First-principles data

When intermetallic Sc2NiPt2 (Immm) is calculated with r²SCAN, the unit-cell volume is 173.2 Å³ and the number of atoms in the cell is 10.